We ran r2SCAN meta-GGA on Si in place of Ge at the interface of GaAs on Ge(110) (0.73×10¹⁴ per cm²) and found that its segregation energy (from the interior of Ge) is -0.04 eV and its shift of the band offsets (GaAs less Ge) is -0.01 eV.

When Zr_Ni at the A-type NiSi2(111)/Si(111) interface (0.49×10¹⁴/cm²) is calculated with r2SCAN meta-GGA (remark: another sort of site lies lower; an idealized interface; this method failed its lab check), the segregation energy (from the interior of NiSi2) is -1.11 eV and the shift of the electron barrier (doped less clean) is -0.12 eV.

We ran HSE06 hybrid DFT on C_Si at the ScSi(010)/Si(001) interface (1.69×10¹⁴/cm²) (remark: another sort of site lies lower; a lone dopant may differ; an idealized interface; the same calculation in r2SCAN failed its lab check) and found that its segregation energy (from the interior of Si) is -0.56 eV, its segregation energy (from the interior of ScSi) is -1.41 eV and its partition energy (inside ScSi less inside Si) is 0.85 eV.

We ran r2SCAN meta-GGA on N substituting for Si at the C49-TiSi2(131)/Si(111) interface (1.3×10¹⁴/cm²) (remark: another sort of site lies lower; a nearly equal site gives another shift; the reference site may not be converged; an idealized interface; this method failed its lab check) and found that its segregation energy (from the interior of Si) is -1.66 eV, its segregation energy (from the interior of C49-TiSi2) is -1.48 eV and its partition energy (inside C49-TiSi2 less inside Si) is -0.18 eV.

When Si substituting for Ga at the Pd(001)/GaN(0001) interface (0.71×10¹⁴/cm²) is calculated with r2SCAN meta-GGA (remark: the reference site may not be converged; an idealized interface; this method failed its lab check on Si and Ge), the segregation energy (from the interior of GaN) is -1.09 eV.

When As_Si at the Ti5Si3(0001)/Si(111) interface (0.65×10¹⁴/cm²) is calculated with r2SCAN meta-GGA (remark: another sort of site lies lower; the contact is strongly strained; the reference site may not be converged; an idealized interface; this method failed its lab check), the segregation energy (from the interior of Si) is -1.20 eV and the segregation energy (from the interior of Ti5Si3) is -0.19 eV.

We ran r2SCAN meta-GGA on substitutional In on the Si site at the C54-TiSi2(311)/Si(111) interface (0.43×10¹⁴/cm²) (remark: the contact is strongly strained; the reference site may not be converged; an idealized interface; this method failed its lab check) and found that its segregation energy (from the interior of Si) is -1.39 eV and its segregation energy (from the interior of C54-TiSi2) is -1.23 eV.

We ran HSE06 hybrid DFT on Tl_Ge or Tl_Si at the Ge/Si0.25Ge0.75(001) heterointerface (1.59×10¹⁴/cm²) (remark: the alloy is an ordered stand-in) and found that its segregation energy (from the interior of Si0.25Ge0.75) is -0.09 eV, its segregation energy (from the interior of Ge) is 0.01 eV and its partition energy (inside Ge less inside Si0.25Ge0.75) is -0.11 eV.

We ran r2SCAN meta-GGA on tellurium replacing silicon at the interface between type-B NiSi2(111) and Si(111) (0.49×10¹⁴/cm²) (remark: an idealized interface; this method failed its lab check) and found that its segregation energy (from the interior of Si) is -1.29 eV, its segregation energy (from the interior of NiSi2) is -2.02 eV and its shift of the electron barrier (doped less clean) is -0.11 eV.